DFT results

Formula & Symmetry & System & Theory & CBM effective mass [m₀] \\
\hline
ScSbS$_3$ & P2$_1$/m, no. 11 & - & LDA & 0.79 \\
CsHgScSe$_3$ & Cmcm, no. 63 & - & r2SCAN+rVV10 & 1.00 \\
Zn$_2$NF (zinc nitride fluoride) & Pna2$_1$, no. 33 & - & r2SCAN & 0.38 \\
SrAl$_2$O$_4$ (strontium aluminate) & P6$_3$, no. 173 & - & r2SCAN & 0.44 \\
Se (selenium) & C2/c, no. 15 & biaxial ε$_∥$ = -0.5%, (001) plane & rev-vdW-DF2 & 0.61 \\
wurtzite beryllium oxide & P6$_3$mc, no. 186 & - & r2SCAN & 0.58 \\
Na4CoRh3O8 & R-3m & - & r2SCAN+U & 1.90 \\
BaSrTa$_4$O$_{12}$ & P2/m, no. 10 & - & HISS & 1.48 \\
BaTiS$_3$ (barium titanium sulfide) & P2$_1$/m, no. 11 & - & r2SCAN+rVV10 & 0.94 \\
Na$_4$RhPu$_3$S$_8$ & R-3m, no. 166 & - & r2SCAN & 0.60 \\
KLiZrO$_3$ & Cmcm, no. 63 & - & r2SCAN & 0.91 \\
RaAs$_2$O$_6$ & P-31m, no. 162 & - & HSE06 & 0.40 \\
orthorhombic Pb2 S4 U1 & Pbam & - & r2SCAN+rVV10 & 2.70 \\
KMgCoH$_6$ & P312, no. 149 & - & r2SCAN & 1.50 \\
TlVCl$_4$ & I4$_1$/amd, no. 141 & - & r2SCAN+U+rVV10 & 8.30 \\
Mn$_3$Cr$_3$Ti$_2$O$_{16}$ & P1, no. 1 & - & r2SCAN+U & 6.80 \\
La4O4BrCl3 & P4mm & - & r2SCAN & 0.91 \\
C$_6$H$_4$BrNO & P2$_1$/c, no. 14 & at 4 GPa & r2SCAN+D3(BJ)-ATM & 2.86 \\
SrMgP3O2N5 & P21/c & - & r2SCAN & 0.69 \\
Mn5VCl12 & C2/m & - & r2SCAN+U+rVV10 & 1.70 \\
SrFeCmO$_4$ & I4mm, no. 107 & - & r2SCAN+U & 15.00 \\
C$_2$N$_2$ (cyanogen) & Pbca, no. 61 & - & r2SCAN+D3(BJ) & 2.10 \\
BaSiTeO$_6$ & P312, no. 149 & - & r2SCAN & 0.59 \\
HgMnI$_2$ & R-3m, no. 166 & - & r2SCAN+U+rVV10 & 1.20 \\
SrPtO3 & Cmcm & - & BEEF-vdW & 1.36 \\
Tl$_2$Np$_2$HfS$_6$ & C2/m, no. 12 & - & r2SCAN+rVV10 & 1.10 \\
LiAg$_2$LaCl$_6$ & R3, no. 146 & - & r2SCAN+rVV10 & 0.57 \\
GaAl3As2Sb2 & Cm & - & WC & 0.09 \\
Fr$_5$HBr$_4$ & I4/mmm, no. 139 & - & r2SCAN+rVV10 & 0.52 \\
ScInGaCrO$_6$ & R3, no. 146 & - & r2SCAN & 0.45 \\
C2N2S3 & Pnma & at 6 GPa & optPBE-vdW & 0.69 \\
Cs$_3$K$_3$HgF$_8$ & R-3m, no. 166 & - & r2SCAN & 0.91 \\